formula; symmetry; functional; result; expt.
W2SiP; P4mm; r2SCAN; "shear modulus 177 GPa; Young's modulus 429 GPa; Poisson ratio 0.21; density 12.8 g/cm³; hydrostatic bulk modulus 249 GPa; universal anisotropy index 0.20"; -
CaNb2Ru3 intermetallic; P4/mmm; r2SCAN; "shear modulus 75.0 GPa; Young's modulus 191 GPa; Poisson ratio 0.28; density 8.49 g/cm³; hydrostatic bulk modulus 140 GPa; universal anisotropy index 0.34"; -
molybdenum boride Mo3B4; Immm; PBEsol; "shear modulus 194 GPa; Young's modulus 485 GPa"; -
yttrium manganese palladium carbide Y2MnPdC; P4/mmm; r2SCAN; "shear modulus 57.8 GPa; Young's modulus 145 GPa; Poisson ratio 0.26; density 6.23 g/cm³; hydrostatic bulk modulus 100 GPa; universal anisotropy index 0.63"; -
Ti3O5; P1; r2SCAN+U; "shear modulus 65.6 GPa; Young's modulus 175 GPa; Poisson ratio 0.34; density 3.92 g/cm³; hydrostatic bulk modulus 179 GPa; universal anisotropy index 0.73"; Ti3O5 (β): density 4.29 g/cm³
calcium palladium ruthenium oxide Ca2PdRuO6; C2/m; r2SCAN; "shear modulus 51.7 GPa; Young's modulus 141 GPa; Poisson ratio 0.36; density 5.48 g/cm³; hydrostatic bulk modulus 165 GPa; universal anisotropy index 1.2"; -
CaSnS2F; P4/nmm; r2SCAN+rVV10; "shear modulus 29.1 GPa; Young's modulus 74.6 GPa; Poisson ratio 0.28; density 4.05 g/cm³; hydrostatic bulk modulus 51.6 GPa; universal anisotropy index 1.3"; -
Al2Si2O7; P-1; r2SCAN; "shear modulus 89 GPa; Young's modulus 224 GPa"; -